Simulation summary

Q: What does r2SCAN with HSE06 band edges give for S_{N} in Sr5Ti2N6 [C2/c] (8f (0.21, 0.1, 0.43)) (remark: further charges may be stable)?
A: The emission width at 300 K (hole capture at charge 0) is 0.45 eV.

Q: What does r2SCAN+rVV10 give for AgGe3Te4 [Pm]?
A: The shear modulus is 18 GPa and the Young's modulus is 48 GPa.